Crystal; Symmetry; Functional; Result
Cd5S2SeTe2; R3m; PET-MAD-S 1.6 (machine-learned potential); "cell volume (hexagonal axes, 30 atoms) 893.4 Å³; volume per atom 29.78 Å³"
PdPb4; Ccce; MACE-MPA-0 (machine-learned potential); "cell volume (20 atoms) 571.7 Å³; volume per atom 28.58 Å³"
SnGe; Pmma; DFT-PBE; "cell volume 119.9 Å³; number of atoms in the cell 4"
FeB-type HfSi; Pnma; PET-OMat-S (machine-learned potential); cell volume (8 atoms) 137.4 Å³
CuInSn2SiN4; Cc; r2SCAN+rVV10; "cell volume 540.0 Å³; number of atoms in the cell 36"
Na2TlInI4; P2/m; r2SCAN+rVV10; "cell volume 297.1 Å³; number of formula units Z 1"
RuNiAl2; P4/mmm; DFT-PBEsol; "cell volume 50.10 Å³; number of formula units Z 1"
LaCuC2; Cmcm; PET-OMat-S (machine-learned potential); "cell volume 224.1 Å³; number of atoms in the cell 16"
Ca3Hf2PbO9; P-3m1; PBEsol0; "cell volume 206.2 Å³; number of atoms in the cell 15; volume per atom 13.74 Å³"
MnCuAs; Pmm2; DFT-PBEsol; cell volume (6 atoms) 81.94 Å³
IrPt; R-3m; MACE-MPA-0 (machine-learned potential); cell volume (hexagonal axes, Z = 3) 89.51 Å³
Ti3GaB; Cmcm; HSE12; "cell volume 292.3 Å³; number of formula units Z 4"
Ga5As4Sb; I-4m2; DFT-r2SCAN; "cell volume 478.2 Å³; number of formula units Z 2"
InGa2BP4; Amm2; DFT-r2SCAN; cell volume (16 atoms) 309.2 Å³
NaRhSSe; R3m; DFT-r2SCAN; "cell volume (hexagonal axes) 230.2 Å³; number of atoms in the cell 12; volume per atom 19.19 Å³"
MgO2; Cmcm; CHGNet 0.3.0 (machine-learned potential); "cell volume 128.2 Å³; number of formula units Z 4; volume per atom 10.69 Å³"